CaSnSeS [Pmm2], n-type carriers; HSE06 + spin-orbit coupling; highest power factor over relaxation time (with a coefficient of at least 100 microvolt per K, 300 K) 1.7 ×10¹⁰ W/(m K² s); highest power factor over relaxation time (with a coefficient of at least 100 microvolt per K, 600 K) 11 ×10¹⁰ W/(m K² s); highest power factor over relaxation time (with a coefficient of at least 100 microvolt per K, 900 K) 31 ×10¹⁰ W/(m K² s)
NbSbF₁₀ [P-1], hole-type charge carriers; r²SCAN + spin-orbit coupling (remark: The holes are so heavy that they may hop rather than move in bands, which the calculation assumes); highest power factor over relaxation time (300 K) 2.4 ×10¹⁰ W/(m K² s); highest power factor over relaxation time (600 K) 2.5 ×10¹⁰ W/(m K² s); highest power factor over relaxation time (900 K) 2.6 ×10¹⁰ W/(m K² s)
LiNdGe [P-62m], holes; HSE06; highest power factor over relaxation time (300 K) 14 ×10¹⁰ W/(m K² s); highest power factor over relaxation time (600 K) 36 ×10¹⁰ W/(m K² s); highest power factor over relaxation time (900 K) 55 ×10¹⁰ W/(m K² s)
TiSnO₄ [I-4m2], n-type carriers; HSE06 + spin-orbit coupling; highest power factor over relaxation time (300 K) 11 ×10¹⁰ W/(m K² s); highest power factor over relaxation time (600 K) 21 ×10¹⁰ W/(m K² s); highest power factor over relaxation time (900 K) 30 ×10¹⁰ W/(m K² s)